Simulation summary

Formula & Space group & Theory & Result \\
\hline
Mo3W2Si3 & No. 72 & r2SCAN & average QTAIM charge of W 0.29 e; average QTAIM charge of Mo 0.34 e; average QTAIM charge of Si -0.53 e \\
SnVP2O8 & No. 11 & r2SCAN+U & average QTAIM charge of Sn 2.67 e; average QTAIM charge of V 1.62 e; average QTAIM charge of P 3.87 e; average QTAIM charge of O -1.50 e \\